Computed values

[r²SCAN with HSE06 band edges] Sr₃B₆O₁₁F₂ (space group P2₁), H interstitial, at the defect's most favorable μ limit: formation energy with Fermi level in mid gap = 1.68 eV